formula & space group & method & cell volume V (Z = 4) [Å³] \\
\hline
titanium germanide (TiGe) & #187 & PET-OMat-S (machine-learned potential) & 172.2 \\